Rb2PbO3 in No. 36 by HSE06+D3 => unit cell volume 467.5 Å³, number of formula units Z 4
KSn in No. 63 by PBE => unit cell volume 337.9 Å³, number of atoms in the cell 8
CuInSe2 in P-4m2 by PBEsol => unit cell volume 96.56 Å³, number of atoms in the cell 4
Ca2AuCuP2 in P-6m2 by r2SCAN+SOC => unit cell volume 117.8 Å³, number of formula units Z 1
Sm5Ag11In4 in No. 87 by r²SCAN => unit cell volume 862.0 Å³, number of formula units Z 2
LiCaZrAu in No. 216 by SCAN+rVV10 => unit cell volume 333.0 Å³, number of formula units Z 4, volume per atom 20.81 Å³
CuSnBi in No. 216 by BLYP => unit cell volume 324.8 Å³, number of formula units Z 4
ordered MoS0.5Se1.5 in No. 156 by rev-vdW-DF2 => unit cell volume 118.7 Å³, number of atoms in the cell 6, volume per atom 19.79 Å³
cubic Laves phase LaRu2 by PBEsol => unit cell volume 439.2 Å³, number of atoms in the cell 24, volume per atom 18.30 Å³
TiS in P-6m2 by PBEsol => unit cell volume 28.64 Å³, number of atoms in the cell 2
Zr30In5CBi18 in P-31m by PBEsol => unit cell volume 1197 Å³, number of formula units Z 1
TiRuAl in No. 38 by r²SCAN => unit cell volume 368.3 Å³, number of atoms in the cell 24, volume per atom 15.35 Å³
CdGe3Te4 in No. 160 by r²SCAN => unit cell volume (hexagonal axes) 676.8 Å³, number of formula units Z 3
CuInSiO4 in No. 24 by MACE-MPA-0 (machine-learned potential) (remark: doubtful: it relaxed to a cell whose proportions differ from the given one's by over 8%) => unit cell volume 361.9 Å³, number of atoms in the cell 28
LaRhPtGe2 in No. 129 by r²SCAN => unit cell volume (Z = 2) 190.0 Å³
Mg3ZnS4 in Pm-3m by PBE => unit cell volume 143.4 Å³, number of formula units Z 1
3R-niobium diselenide by r2SCAN+D4 => unit cell volume (hexagonal axes, Z = 3) 205.1 Å³
In3Ga2AlSb6 in No. 8 by PBEsol => unit cell volume (Z = 2) 758.1 Å³
KNa5S6 in No. 38 by PET-MAD-S 1.6 (machine-learned potential) => unit cell volume 568.6 Å³, number of formula units Z 2, volume per atom 23.69 Å³
YInAl2O6 in No. 155 by PBEsol => unit cell volume (hexagonal axes) 300.4 Å³, number of atoms in the cell 30
SrPdPtGe2 in I-4m2 by r²SCAN => unit cell volume (Z = 2) 199.9 Å³
YAgS2 in P2/m by HSE06 => unit cell volume 188.0 Å³, number of formula units Z 2
Hg3Ga2Te5Cl2 in No. 38 by vdW-DF-cx => unit cell volume (24 atoms) 760.3 Å³, volume per atom 31.68 Å³
InGa2BAs4 in No. 160 by PBEsol => unit cell volume (hexagonal axes) 521.1 Å³, number of formula units Z 3, volume per atom 21.71 Å³